Computed values

Compound  Space group  System  Method  Result
Ti2SiAsTe2  P-4m2  -  rVV10  mean atomic volume 22 Å^3/atom
CdPbSeTe  P3m1  at 4.5 GPa  HSEsol  computed smallest direct gap 0.467 eV